When Nb_Li in lithium orthoniobate (Li3NbO4) (P2/c) (at (0, 0.09, 0.25) on a 2e lattice site) is calculated with DD-RSH-CAM, the (4+/3+) defect level above the top of the valence band is 4.14 eV, the (4+/3+) defect level below the bottom of the conduction band is 2.90 eV, the (3+/2+) defect level above the top of the valence band is 4.32 eV, the (3+/2+) defect level below the bottom of the conduction band is 2.73 eV, the (2+/1+) defect level above the top of the valence band is 4.64 eV and the (2+/1+) defect level below the bottom of the conduction band is 2.40 eV. We ran r2SCAN with HSE06 band edges on Co on Sc's site in YSc2N3 (P-3m1) and found that its (1+/0) defect level above the top of the valence band is 0.13 eV, its (1+/0) defect level below the bottom of the conduction band is 0.78 eV, its (0/1-) defect level above the top of the valence band is 0.66 eV and its (0/1-) defect level below the bottom of the conduction band is 0.26 eV. We ran r2SCAN with HSE06 band edges on Ga_Ca in Ca3Ga2P4 (C2/c) (at (0, 0.1, 0.25) on a 4e lattice site) (remark: further charges may be stable) and found that its (1+/0) defect level above the top of the valence band is 0.52 eV, its (1+/0) defect level below the bottom of the conduction band is 1.17 eV, its (0/1-) defect level above the top of the valence band is 0.63 eV and its (0/1-) defect level below the bottom of the conduction band is 1.06 eV. When Tm on Ag's site in TmAgSe2 (P212121) is calculated with HSE06 (remark: further charges may be stable; 4f levels left out), the (2+/1+) defect level above the top of the valence band is 1.69 eV and the (2+/1+) defect level below the bottom of the conduction band is 0.37 eV.